{"formula": "V₂Mo₄TlO₁₇", "sg": "P-3m1, #164", "xc": "PBE+U", "cell volume V [Å³]": 374.9, "number of atoms in the cell": 24, "volume per atom [Å³]": 15.62}
{"formula": "La₇Pt₃", "sg": "P6₃mc, #186", "xc": "r2SCAN", "unit cell volume [Å³]": 613.6, "number of atoms in the cell": 20}
{"formula": "Pb₄SnS₅", "sg": "R-3m, #166", "xc": "r2SCAN", "volume of the conventional unit cell (hexagonal axes, Z = 3) [Å³]": 787.2, "volume per atom [Å³]": 26.24}
{"formula": "rutile MoO₂", "sg": "P4₂/mnm, #136", "xc": "SCAN", "unit cell volume [Å³]": 68.46, "number of atoms in the cell": 6}
{"formula": "zinc blende Si₀.₅Ge₀.₅", "xc": "PET-OMAD-S (machine-learned potential)", "cell volume [Å³]": 169.7, "number of atoms in the cell": 8}
{"formula": "InAg₃Sb", "sg": "Pmmn, #59", "xc": "PBEsol", "unit cell volume (Z = 2) [Å³]": 201.4, "volume per atom [Å³]": 20.14}
{"formula": "NaLiB₂N₂H₁₀", "sg": "P-1, #2", "xc": "r2SCAN", "cell volume V [Å³]": 278.7, "number of atoms in the cell": 32}
{"formula": "Na₃Ca₂NbSe₆", "sg": "C2/m, #12", "xc": "r2SCAN+rVV10", "unit cell volume (Z = 2) [Å³]": 580.3}
{"formula": "C40 CrSi₂", "sg": "P6₂22, #180", "xc": "r2SCAN", "unit cell volume (Z = 3) [Å³]": 104.3}
{"formula": "Mg₃SSe₂", "sg": "Immm, #71", "xc": "LDA", "cell volume V [Å³]": 230.0, "number of atoms in the cell": 12}
{"formula": "cubic CaF₂", "xc": "r2SCAN", "volume of the unit cell (12 atoms) [Å³]": 162.0, "volume per atom [Å³]": 13.50}
{"formula": "Li₃AgLu₄Te₈", "sg": "P-3m1, #164", "xc": "HSE06", "unit-cell volume [Å³]": 444.8, "number of atoms in the cell": 16, "volume per atom [Å³]": 27.80}
{"formula": "BaPb2Sb2", "sg": "P-3m1", "xc": "optB86b-vdW", "volume of the conventional unit cell (Z = 1) [Å³]": 188.6, "volume per atom [Å³]": 37.73}
{"formula": "BaMoO₄", "sg": "I4₁/amd, #141", "xc": "r2SCAN", "unit-cell volume [Å³]": 459.0, "number of atoms in the cell": 24}
{"formula": "ordered HgS₀.₅Se₀.₅", "sg": "I4₁/amd, #141", "xc": "MACE-MPA-0 (machine-learned potential)", "unit cell volume [Å³]": 371.8, "number of atoms in the cell": 16}
{"formula": "InAlP2", "sg": "P-4m2", "xc": "PBE", "unit cell volume [Å³]": 93.61, "number of formula units Z": 1}